Computed values

film of orthorhombic SiS2 (010) on tetragonal ZnGeAs2 (100) / r2SCAN+rVV10 / work of separation: 0.208 J/m² / shortest distance across: 3.24 Å / interface dipole: -0.0565 eV
Ba5Co5O13F (Cc) / r2SCAN+U / energy above hull: 13 meV/atom / density: 5.85 g/cm³
In2AlMoO6 (R3) / r2SCAN+U / electron density of states mass: 0.34 m_e / effective density of conduction states at 300 K: 4.9e+18 per cm³ / distance to the next conduction band of its spin: 2.08 eV / hole mass: 4.4 m_e / hole density of states mass: 4.7 m_e / effective density of valence states at 300 K: 2.5e+20 per cm³
Hf4Co2AsP (Pm) / r2SCAN / states at Fermi level with spin-orbit coupling: 0.58 per eV per atom